At the r2SCAN level, RhCa2SbO6 (P2_1/c) shows a m* of holes at 9° from the normal to (100) of 1.9 m_e, a m*h,b of 2.0 m_e and a hole mass 9° off the c-axis of 2.3 m_e. At the r²SCAN+rVV10 level, PbTlBr3 (R3c) shows an ab-plane hole mass of 0.49 m_e and a hole effective mass along the c axis of 0.94 m_e. At the r²SCAN+rVV10 level, ZrGaKBr6 (P-31c) shows an ab-plane hole mass of 7.0 m_e and a hole effective mass along the c axis of 18 m_e. At the r2SCAN level, LaSnF7 (P21/c) shows a m*h,b of 7.0 m_e.